According to EAM (force field), trigonal PtNi2 (P-3m1, #164) has a cell volume (3 atoms) of 36.12 Å³.

According to PET-OMat-S (machine-learned potential), monoclinic La3NPBi (P21/m, #11) has a cell volume of 376.3 Å³, a number of atoms in the cell of 12 and a volume per atom of 31.36 Å³.

According to PET-OMat-S (machine-learned potential), Co3NiIn2 (Amm2) (remark: doubtful: it relaxed to a cell whose proportions differ from the given one's by over 8%) has a unit cell volume of 169.6 Å³ and a number of formula units Z of 2.

According to AM05, tetragonal Al2ZnGeN4 (I-4, #82) has a volume of the unit cell of 175.0 Å³ and a number of formula units Z of 2.